{"formula": "orthorhombic tridymite (silicon(IV) oxide)", "sg": "C2221", "case": "-3% uniaxial strain along [001]", "xc": "HSE06 hybrid DFT", "computed bandgap [eV]": 7.5, "measured": "unstrained SiO2 (phase not stated): band gap 9.0 eV (300 K)"}
{"formula": "Ba2Cu2SbO6", "sg": "C2/m", "xc": "r2SCAN meta-GGA", "T_ord (mean field) [K]": 91, "θCW [K]": 91, "bandwidth of the spin-wave dispersion [meV]": 184}
{"formula": "C4H9Cl2F3O3PTeSb", "sg": "P21/c", "xc": "MS-PBEl", "remark": "doubtful: it includes the strain energy of another functional's geometry", "ΔEf [eV atom⁻¹]": -0.6}
{"formula": "MgNiCo5O12", "sg": "P1", "xc": "r²SCAN+U+rVV10", "mean Mg Bader volume [Å³]": 4.8, "mean Ni Bader volume [Å³]": 6.7, "mean Co Bader volume [Å³]": 6.8, "mean O Bader volume [Å³]": 11.6}
{"formula": "Cu3Fe2(SeO3)6", "sg": "P21/c", "xc": "r²SCAN+U shifted to the HSE06 gap", "threshold energy for direct absorption of 1 per micrometer [eV]": 3.42, "computed offset of the absorption onset above the band gap [eV]": 0.01, "threshold energy for direct absorption of 10 per micrometer [eV]": 3.48, "589 nm absorption coefficient due to k-conserving transitions [per μm]": 0.00, "ideal PCE at 0.5 μm absorber thickness (direct transitions only) [%]": 1.5}
{"formula": "beta-gallium sesquioxide", "case": "Ca–Al defect pair (Ca(Ga)–Al(Ga))", "xc": "PBE0", "pair binding energy ((Al(Ga)-Ca(Ga))[+1] from Al(Ga)[0] + Ca(Ga)[+1], > 0 is attractive) [eV]": 0.13, "pair binding energy ((Al(Ga)-Ca(Ga))[0] from Al(Ga)[0] + Ca(Ga)[0], > 0 is attractive) [eV]": 0.09, "pair binding energy ((Al(Ga)-Ca(Ga))[-1] from Al(Ga)[0] + Ca(Ga)[-1], > 0 is attractive) [eV]": 0.05}
{"formula": "(11-20)-oriented BaSrAs2 surface", "sg": "P-62m", "case": "terminated by half a layer of Sr, with 2 Ba beneath", "xc": "r²SCAN+rVV10", "electron work function [eV]": 2.4}
{"formula": "Ni2Pd13", "sg": "P-1", "xc": "r2SCAN meta-GGA", "computed bandgap [eV]": 0.0}
{"formula": "In4BSb5", "sg": "R3m", "xc": "PET-OMat-S (machine-learned potential)", "modulus of rigidity (Hill average) [GPa]": 17.09, "VRH Young's modulus [GPa]": 45.13, "single-crystal elastic constant C11 [GPa]": 61.34, "single-crystal elastic constant C12 [GPa]": 33.07, "single-crystal elastic constant C13 [GPa]": 26.25, "single-crystal elastic constant C33 [GPa]": 85.54}
{"formula": "orpiment (arsenious sulfide)", "sg": "P21/c", "case": "substitutional Sn on the As site (Sn(As)), site 4e at 0.38 0.18 0.01", "xc": "r²SCAN+rVV10 with HSE06 band edges", "(+1/0) thermodynamic transition level above the valence band edge [eV]": 0.67, "(+1/0) thermodynamic transition level below the conduction band edge [eV]": 2.05, "(0/-1) thermodynamic transition level above the valence band edge [eV]": 1.04, "(0/-1) thermodynamic transition level below the conduction band edge [eV]": 1.68}
{"formula": "Mg4CdAl3Cr4S16", "sg": "P2/m", "case": "(110) surface", "xc": "r2SCAN meta-GGA", "surface energy σ [J m-2]": 0.5}
{"formula": "LiVCo2", "sg": "Fm-3m", "xc": "r2SCAN meta-GGA", "computed bandgap [eV]": 0.0}
{"formula": "indium monoantimonide-I", "xc": "r²SCAN+rVV10", "ΔEf [eV atom⁻¹]": -0.2, "measured": "formation enthalpy -30.5 kJ/mol (zincblende, 300 K)"}
{"formula": "Ba2CrSnO6", "sg": "I4/mmm", "xc": "r²SCAN+U", "modulus of the chromium nuclear quadrupole coupling e²Qq/h [MHz]": 24.8, "highest ν_NQR(Cr) [MHz]": 12.4, "principal EFG component Vzz at the Sn site [×10²¹ V/m²]": -6.22, "Sn quadrupolar asymmetry parameter ηQ": 0.02}
{"formula": "ZnO-SnO2 glass (30 mol% SnO2, balance ZnO)", "xc": "r²SCAN with HSE06's shift", "remark": "a learned potential made the glass", "optical constant n at 633 nm": 2.084}
{"formula": "(011)-oriented Sr2GaSbS5 surface", "sg": "Pnma", "xc": "r²SCAN+rVV10", "E_vac − E_VBM [eV]": 5.1}